| compound | symmetry | system | functional | result | lab value |
|---|---|---|---|---|---|
| MnSrAsF | P4/nmm, tetragonal | transition: Néel | r2SCAN fit to orders | θCW (fit to energies of magnetic configurations) -2492 K; width of the magnon spectrum from mapping the energies of magnetic orders onto a spin model 161 meV; spin-wave velocity vsw from exchange constants fitted to different magnetic orders 31.3 km s⁻¹ | - |
| LiMoO₂ (lithium molybdenum oxide) | R3̄m, rhombohedral | transition: Néel | r2SCAN+U fit to orders | θCW (fit to energies of magnetic configurations) -1732 K | - |
| BaMn3CuAs3 | Cmmm | transition: Néel | r2SCAN fit to orders | θCW (fit to energies of magnetic configurations) -1987 K | - |
| Fe₂GeS₄ (iron germanium sulfide) | I4̄2m, tetragonal | transition: Néel | r2SCAN fit to orders | θCW (fit to energies of magnetic configurations) -1538 K; width of the magnon spectrum from mapping the energies of magnetic orders onto a spin model 118 meV; spin-wave velocity vsw from exchange constants fitted to different magnetic orders 30.6 km s⁻¹ | - |
| rhombohedral perovskite lanthanum chromite | - | transition: Néel | r2SCAN+U fit to orders | θCW (fit to energies of magnetic configurations) -292 K; width of the magnon spectrum from mapping the energies of magnetic orders onto a spin model 46 meV; spin-wave velocity vsw from exchange constants fitted to different magnetic orders 15.6 km s⁻¹ | LaCrO3 (Pnma): Curie-Weiss temperature = -600 K (very approximate, Curie-Weiss law poorly obeyed) |
| MnNH₃S | P2₁/m, monoclinic | transition: Néel | r2SCAN+rVV10 fit to orders | θCW (fit to energies of magnetic configurations) -1391 K; width of the magnon spectrum from mapping the energies of magnetic orders onto a spin model 61 meV; spin-wave velocity vsw from exchange constants fitted to different magnetic orders 6.9 km s⁻¹ | - |
| Ni₄CoO₅ (nickel cobalt oxide) | I4/m, tetragonal | transition: Néel | r2SCAN+U fit to orders | θCW (fit to energies of magnetic configurations) -346 K; width of the magnon spectrum from mapping the energies of magnetic orders onto a spin model 131 meV; spin-wave velocity vsw from exchange constants fitted to different magnetic orders 37.0 km s⁻¹ | - |